SnGe$_{2}$S$_{3}$Se$_{3}$ (P31m)
functional: PBE+D3(BJ)
conventional cell volume (Z = 1): 198.2 Å³

Cu$_{2}$MgO$_{4}$ (I4$_{1}$/amd)
functional: r²SCAN+D4
volume of the conventional unit cell (28 atoms): 309.4 Å³

germanium
functional: PBE
cell volume V (8 atoms): 191.8 Å³
volume per atom: 23.97 Å³

Bi$_{4}$Y$_{3}$InO$_{12}$ (P1)
functional: MACE-MPA-0 (machine-learned potential)
cell volume V (Z = 1): 312.0 Å³

AcCuPb (P6$_{3}$/mmc)
functional: r2SCAN
volume of the conventional unit cell (6 atoms): 169.3 Å³

RbAu$_{5}$ (P6/mmm)
functional: SCAN
cell volume (Z = 1): 131.0 Å³

LaIrP (P63/mmc)
functional: WC
unit-cell volume (6 atoms): 122.0 Å³

SrRh$_{2}$Al$_{5}$ (Immm)
functional: r2SCAN
unit cell volume: 298.4 Å³
number of formula units Z: 2
volume per atom: 18.65 Å³

Ta3NbC2 (P2/m)
functional: r2SCAN
cell volume V: 166.8 Å³
number of atoms in the cell: 12
volume per atom: 13.90 Å³

SrGaP$_{2}$O$_{8}$ (C2/m)
functional: r2SCAN
cell volume (Z = 2): 304.0 Å³

PbSiC$_{2}$ (P6$_{3}$mc)
functional: PET-OMat-S (machine-learned potential)
conventional cell volume: 115.1 Å³
number of atoms in the cell: 8
volume per atom: 14.39 Å³

RaNp(PO$_{4}$)$_{2}$ (C2/c)
functional: r2SCAN
unit cell volume (48 atoms): 650.9 Å³

MnP-type palladium monosilicide (Pnma)
functional: PBEsol
conventional cell volume (Z = 4): 116.3 Å³

Fe$_{3}$B$_{2}$O$_{6}$ (Pnnm)
functional: PBE+U
unit cell volume: 225.7 Å³
number of formula units Z: 2
volume per atom: 10.26 Å³

BeZn$_{3}$Te$_{2}$S$_{2}$ (C2)
functional: PBEsol
unit-cell volume (Z = 2): 347.0 Å³

LiLaBi$_{2}$ (P4/nmm)
functional: PET-OMat-S (machine-learned potential)
cell volume V (Z = 2): 230.5 Å³